LuHfTaB₆ (lutetium hafnium tantalum boride) (P6/mmm) / r²SCAN / net spin moment: 0.00 μB/atom
LiBeSb (lithium beryllium antimonide) (P6₃mc) / r²SCAN / net spin moment: 0.00 μB/atom
TlPbSb (P-6m2) / LDA / net spin moment: 0.00 μB/atom
Hf₃N₄ (hafnium nitride) (P-43m) / PBE / net spin moment: 0.00 μB/atom
PbSe (lead selenide) (R3m) / r2SCAN+rVV10 / net spin moment: 0.00 μB/atom
MgAlP₈ (magnesium aluminum phosphide) (P-1) / r²SCAN / net spin moment: 0.00 μB/atom
211 MAX phase Ti₂AlC / PBE / net spin moment: 0.00 μB/atom
CaMnN₂ (calcium manganese nitride) (I-42d) / PBEsol / net spin moment: 0.00 μB/atom